Simulation summary

- SnAl16Mg7Ge8N32 [I-42m]: r2SCANh unit cell volume (Z = 2) 1426 Å³
- Pt2Nb [I4/mmm]: DFT-PBEsol unit cell volume 95.67 Å³, number of atoms in the cell 6, volume per atom 15.94 Å³
- potassium manganese chloride [P4/mbm]: r2SCAN+U unit cell volume 250.6 Å³, number of atoms in the cell 10
- CdBr2 [P3m1]: rVV10 unit cell volume 264.8 Å³, number of formula units Z 3, volume per atom 29.43 Å³
- Zn2PBr [I-42d]: DFT-r2SCAN unit cell volume 374.9 Å³, number of atoms in the cell 16
- LaAu2ZnGa [F222]: DFT-PBEsol unit cell volume (20 atoms) 410.0 Å³, volume per atom 20.50 Å³
- Cu3Ni4 [I4/mmm]: DFT-r2SCAN unit cell volume (14 atoms) 152.6 Å³
- Ti2O3F [Pnnm]: r2SCAN+rVV10 unit cell volume (12 atoms) 124.8 Å³, volume per atom 10.40 Å³
- SiSb4Se7 [P-3m1]: optB88-vdW unit cell volume (Z = 1) 328.6 Å³
- PbSiO4 [Cmmm]: PET-OMat-S (machine-learned potential) unit cell volume 133.8 Å³, number of atoms in the cell 12, volume per atom 11.15 Å³
- In2Li2GeS6 [Cc]: DFT-r2SCAN unit cell volume 1012 Å³, number of formula units Z 4
- rock-salt germanium selenide [Fm-3m]: DFT-PBEsol unit cell volume (8 atoms) 171.6 Å³
- Ga2SbSe2 [R-3m]: r2SCAN+rVV10 unit cell volume (hexagonal axes, Z = 6) 813.0 Å³, volume per atom 27.10 Å³
- Ga4N2PAs [R3m]: r2SCAN+SOC unit cell volume (hexagonal axes) 387.8 Å³, number of atoms in the cell 24, volume per atom 16.16 Å³
- Y5AsSe3Te3 [P3m1]: PBE+D3(BJ) unit cell volume (Z = 1) 336.8 Å³
- mercury sulfide [P6_3mc]: DFT-PBE unit cell volume (8 atoms) 216.6 Å³, volume per atom 27.07 Å³
- NbNi2Cu3Al2 [P3m1]: SevenNet-0 (machine-learned potential) unit cell volume (8 atoms) 107.8 Å³, volume per atom 13.48 Å³
- CdC4HO4N3·2H2O [P2_1/c]: r2SCAN+rVV10 unit cell volume (76 atoms) 751.6 Å³
- Zr2VNi4As4 [Pm]: DFT-r2SCAN unit cell volume 168.5 Å³, number of formula units Z 1
- Zn4Cu2Fe [I4/mmm]: DFT-r2SCAN unit cell volume (14 atoms) 194.5 Å³
- Mg3Si4O12 [Cc]: r2SCAN+rVV10 unit cell volume 913.5 Å³, number of atoms in the cell 76
- Fe5Si3 [Cmmm]: DFT-PBEsol unit cell volume 165.5 Å³, number of formula units Z 2
- MoAl [Cmmm]: DFT (LDA) unit cell volume (Z = 2) 58.70 Å³, volume per atom 14.67 Å³
- ScGaN2 [P4/mmm]: DFT (LDA) unit cell volume 40.83 Å³, number of formula units Z 1, volume per atom 10.21 Å³